Simulation summary

Calculations on SnGe5P6 [Cm, monoclinic] (external pressure of 3 GPa) with LDA yield a DOS within ~0.4 eV of EF of 0.101 states/eV per atom.
With r²SCAN, we obtain for Y3NpPu2N6 [C2/m, monoclinic] a resistivity × MFP, worst axis of 328 ×10⁻¹⁶ Ω m².
Calculations on K3PaSe4 [Cmmm, orthorhombic] with r2SCAN+rVV10 yield an energy separation ΔE to the next valence band of 0.25 eV.
Calculations on TiNiIrPt [Pmmm, orthorhombic] with r²SCAN yield a Ti 3d projected DOS at the Fermi level (states/eV per Ti atom) of 0.17, a Ni 3d projected DOS at the Fermi level (states/eV per Ni atom) of 0.51, an Ir 5d projected DOS at the Fermi level (states/eV per Ir atom) of 0.36 and a Pt 5d projected DOS at the Fermi level (states/eV per Pt atom) of 0.21.
With r2SCAN shifted to the HSE06 gap, we obtain for CaSiTeO6 [P312] an ordinary refractive index at 589 nm of 1.83 and a refractive index n in the crystallographic c direction at λ = 589 nm of 1.75.
With Stillinger-Weber (force field), we obtain for Cd3ZnSeTe3 [R3m, rhombohedral] a V/N of 31 Å3/atom.
With r2SCAN+rVV10 shifted to the HSE06 gap, we obtain for K2PuSbS4 [P2/m, monoclinic] a calculated absorption edge offset above Eg of 0.41 eV, a direct absorption onset at α = 10 μm⁻¹ of 3.06 eV, an α at 589 nm (direct transitions only) of 0.015 per μm and an ideal solar cell efficiency for a 0.5 μm thick absorber with direct absorption only of 11.3 %.
With r²SCAN, we obtain for Mn3B [Pnma, orthorhombic] a magnetization M of 2.4 μB/atom.
With r2SCAN+rVV10, we obtain for a-Al0.8Hf0.2O0.64N0.64 (remark: a learned potential made the glass) a mass density of 4.863 g/cm^3, an E of 184.398 GPa, an average cation coordination of 4.594, a mean bond length ⟨d⟩ of 1.928 Å and an E_form of -2.300 eV per atom.
With r2SCAN+rVV10, we obtain for monoclinic SrNb2O6 (011) with an orthorhombic Au2O3 (100) overlayer, lattice match 2 a work of separation of 1.10 J/m^2, a minimum distance across the interface d_min of 1.99 Å and an interfacial dipole of 1.70 eV.
With r²SCAN, we obtain for Y6In2Ga [P-62m] an average Y Bader charge of 1.26 e, an average In Bader charge of -2.38 e and an average Ga Bader charge of -2.77 e.
Calculations on Cd2Mg4S3Se3 [P3m1, trigonal] with r²SCAN yield a lowest zone-center optical phonon frequency (negative if imaginary) of 26.43 cm⁻¹.